Computed values

compound & symmetry & method & hyperbolic spectral bandwidth Δ(ħω) [eV] & mean imaginary part of the interband dielectric function from 800 to 2500 nm \\
\hline
MgAl5 & P-6m2 & r2SCAN meta-GGA & 0.00 & 103 \\